First-principles data

Compound; Symmetry; Theory; Result
cubic Ti3SiN4; Pm-3m; r²SCAN; "conventional cell volume 75.60 Å³; number of formula units Z 1; volume per atom 9.450 Å³"
monoclinic Pb3Sn2BeTe6; C2/m; r²SCAN; "conventional cell volume 769.4 Å³; number of atoms in the cell 24"
orthorhombic Ag2SiO3 (silver metasilicate); Cmc21; HSE06+D3; conventional cell volume (24 atoms) 318.2 Å³
WSTe; F-43m; r2SCAN+D3(BJ); "conventional cell volume (48 atoms) 1064 Å³; volume per atom 22.16 Å³"
BiHfO3Br; P4/nmm; r2SCANh; "conventional cell volume 193.4 Å³; number of atoms in the cell 12"
tetragonal AgGaSnO4; I-4; r2SCAN+D3(BJ); conventional cell volume (Z = 2) 224.8 Å³
rhombohedral SnGe3W4O16; R3; r²SCAN; "conventional cell volume (hexagonal axes) 1176 Å³; number of atoms in the cell 72; volume per atom 16.34 Å³"
orthorhombic V2Al; Cmcm; r2SCAN+D3(BJ)-ATM; "conventional cell volume 164.2 Å³; number of atoms in the cell 12"